First-principles data

UAu$_{2}$Bi$_{7}$ [P4/nmm] by r2SCAN → unit cell volume (Z = 2) 606.4 Å³, volume per atom 30.32 Å³